Calculated properties

AM05 run on BaCuO3 in P63/mmc finished: total spin moment per formula unit = 0.00 μB
GGA-PBEsol run on CaMnAu2 in Fm-3m (remark: another spin order may be lower) finished: magnetic moment = 4.33 μB/formula unit
r²SCAN run on tetragonal Nb₅Zn₂Si in I4/mcm finished: total magnetic moment = 0.00 μB/formula unit
r²SCAN run on rhombohedral Sr₂Rh₅Cu₁₂ in R3̄m finished: net magnetic moment per formula unit = 0.84 μB
WC run on L10 PtMn finished: total magnetic moment per formula unit = 0.00 μB
r²SCAN run on tetragonal DyPdAuSi₂ in I4̄m2 (remark: 4f moments left out) finished: total spin moment = 0.00 μB/formula unit
GGA-PBE run on Cd2B2O5 in P-1 finished: magnetic moment = 0.00 μB/formula unit
r²SCAN run on FeSi-type osmium monosilicide in P2₁3 finished: magnetic moment = 0.00 μB per formula unit
r²SCAN run on cubic Na₂Pb₂O₃ in I2₁3 finished: magnetic moment = 0.00 μB/formula unit
r²SCAN run on monoclinic Sr₃TeS₂ in C2/m finished: total spin moment = 0.00 μB per formula unit
GGA-PBEsol run on zircon-type gadolinium vanadate (remark: other calculations of this phase find no net moment) finished: magnetic moment per formula unit = 7.00 μB
r2SCAN+rVV10 run on tetragonal V₂O₂F in I4/mmm finished: net magnetic moment = 0.00 μB per formula unit